DFT results

Crystal	Symmetry	Theory	Result
scandium copper silicide (ScCuSi)	P-62m	r²SCAN	unit cell volume (Z = 3) 138.9 Å³
dizirconium carbide	P-3m1	PBEsol	volume of the unit cell (Z = 1) 50.71 Å³
Ni-Cu-Al compound Ni2CuAl	P4/mmm	LDA	cell volume (Z = 1) 43.31 Å³
FrCm2Cl8	Cmmm	r2SCAN+rVV10	volume of the unit cell (22 atoms) 621.5 Å³
GeSnS4	I-4	PET-MAD-S 1.6 (machine-learned potential)	volume of the conventional unit cell (12 atoms) 315.8 Å³
niobium iron boride (Nb2FeB2)	P4/mbm	r²SCAN	unit cell volume 114.3 Å³; number of formula units Z 2
La-Rh compound La4Rh3	I-43d	MACE-MPA-0 (machine-learned potential)	conventional cell volume (Z = 4) 730.5 Å³; volume per atom 26.09 Å³
Ba-Sr-Cu-Ga compound Ba2SrCu6Ga3	C2/m	r2SCAN+SOC	unit cell volume 525.6 Å³; number of atoms in the cell 24; volume per atom 21.90 Å³
calcium zinc oxysulfide	P3m1	PBEsol	unit cell volume (4 atoms) 67.61 Å³; volume per atom 16.90 Å³
manganese zinc phosphide (MnZnP4)	P21/c	PBE	volume of the unit cell (24 atoms) 491.3 Å³
Lu-Co-Al compound Lu2CoAl3	P63/mmc	r²SCAN	unit cell volume (12 atoms) 213.2 Å³
cesium barium iodide (Cs12BaI14)	R-3	r²SCAN	volume of the conventional unit cell (hexagonal axes) 4065 Å³; number of atoms in the cell 81
cobalt chloride	P-3m1	r2SCAN+rVV10	unit-cell volume 60.84 Å³; number of formula units Z 1
Ge7C3	Imm2	HSE06	unit cell volume (Z = 2) 315.0 Å³
CsLaTiO4	P21/m	HSE06	conventional cell volume (Z = 2) 308.8 Å³
indium aluminum phosphide (InAl3P4)	Pmm2	r²SCAN	cell volume (8 atoms) 173.7 Å³
BaMg2Pb2	P4/nmm	SevenNet-0 (machine-learned potential)	unit-cell volume (10 atoms) 312.7 Å³
Ta-Fe-Al-Ga compound Ta6FeAlGa	P-6	PET-MAD-S 1.6 (machine-learned potential)	conventional cell volume (Z = 1) 148.5 Å³
CuBaSeF	P4/nmm	SG4	volume of the conventional unit cell (8 atoms) 156.8 Å³
magnesium zinc telluride (Mg3ZnTe4)	R-3m	HSE06	unit cell volume (hexagonal axes) 610.3 Å³; number of atoms in the cell 24; volume per atom 25.43 Å³
In6P3BiSb2	P3m1	LDA	volume of the unit cell 354.9 Å³; number of formula units Z 1
Ti-Ru-Ir-Al compound TiRuIrAl	F-43m	PBEsol	conventional cell volume 219.9 Å³; number of formula units Z 4
GeSi3	P-4m2	MACE-MPA-0 (machine-learned potential)	unit cell volume 84.27 Å³; number of formula units Z 1
Ir	R-3m	optB86b-vdW	volume of the conventional unit cell (hexagonal axes) 129.8 Å³; number of atoms in the cell 9